Simulation summary

Task: estimate the r2SCAN+rVV10 result for WC-type molybdenum phosphide.
Answer: c-axis resistivity scaling figure of merit (ρ_0λ) 9.159 10⁻¹⁶ Ω m²

Task: estimate the HSEsol result for La4Cu6MnS10 (space group P-1).
Answer: calculated E_g (direct) 2.45 eV

Task: estimate the r2SCAN result for the barium erbium silver sulfide BaErAgS3 (space group C2/m).
Answer: electron DOS effective mass 0.51 m_e, conduction band effective density of states N_c at room temperature 9.1e+18 cm^-3, E_CB2 − E_CB1 0.64 eV, hole effective mass m_p* 0.75 m_e, m_dh* 1.3 m_e and hole effective density of states (Nv) at room temperature 3.5e+19 cm^-3

Q: What does r2SCAN give for the Nb-Pd compound Nb8Pd (space group Fmmm)?
A: The rigidity modulus is 51.8 GPa, the elastic modulus (E) is 142 GPa, the ν is 0.37, the volumetric mass density is 8.90 g/cm³, the bulk modulus is 183 GPa and the elastic anisotropy (universal index) is 0.29.

Q: What does r2SCAN with HSE06 band edges give for La substituting for Ba (La_Ba) in B2Ba2MgO6 (space group R-3m)?
A: The no. of unpaired electrons for defect charge +1 is 0.00, the no. of unpaired electrons for defect charge 0 is 1 and the no. of unpaired electrons for defect charge -1 is 0.00.

Q: What does r2SCAN give for the Hf-Zr compound HfZr3 (space group P63/mmc)?
A: The electronic density of states at the Fermi level N(E_F) is 0.70 per eV per atom.

Task: estimate the PBEsol result for a neutral Pt-on-In antisite (Pt_In) in Pt-In compound Pt3In (space group P63/mmc) (24-site supercell, μ_In at the In-rich limit).
Answer: defect formation enthalpy ΔH_f 2.39 eV

Q: What does PBEsol give for the (100) surface plane of copper germanium selenide (Cu2GeSe3) (space group Cmc21) (17.5 Å thick film)?
A: The E_surf is 0.28 J/m2.

Task: estimate the r2SCAN result for the copper silver gallium bromide CuAgGa2Br8 (space group C2) (at 1.5 GPa).
Answer: lattice constant a 7.931 Å, b 10.70 Å, c-axis lattice parameter 8.039 Å, volumetric mass density 4.624 g/cm³, average distance from each atom to its closest neighbor 2.373 Å and shortest Ag–neighbor distance in the first coordination shell 2.633 Å

Task: estimate the r2SCAN result for the Sc-Rh-Sn compound Sc8RhSn2 (space group Immm) (remark: metallic, and in good metals electrons carry most of the heat).
Answer: B/G 1.84, P-wave velocity V_P 5.16 km s⁻¹, shear sound velocity 2.90 km s⁻¹, mean acoustic wave velocity 3.23 km s⁻¹, Debye temperature 341 K and κ_min 0.77 W m⁻¹ K⁻¹

Task: estimate the r2SCAN result for the (130) surface plane of barium yttrium copper selenide BaYCuSe3 (space group Cmcm).
Answer: valence band maximum below the vacuum level 4.13 eV

Task: estimate the rVV10 result for ReS3TaTe (space group P3m1).
Answer: cell volume per atom 21.3 A^3/atom

Task: estimate the PBEsol result for B2 MnNi (ε_[110] = +0.8%, uniaxial) (remark: without LO-TO splitting).
Answer: highest Γ-point phonon frequency 260 cm^-1

Q: What does PBEsol give for AsB5N4 (space group I-4m2)?
A: The mean density of states in a window of roughly ±0.2 eV centred on E_F is 0.061 states/eV per atom, the VRH shear modulus G is 233.0 GPa, the Hill-averaged Young's modulus is 555.7 GPa, the elastic modulus C11 is 571.6 GPa, the elastic modulus C12 is 117.3 GPa and the elastic modulus C13 is 194.8 GPa.

Task: estimate the LDA result for Co2Ge2STe3 (space group R3m) (remark: doubtful: it includes the strain energy of another functional's geometry).
Answer: formation energy per atom -0.04 eV/atom

Task: estimate the HSE06 result for SrHg3Ti4O12 (space group Im-3).
Answer: calculated E_g 3.06 eV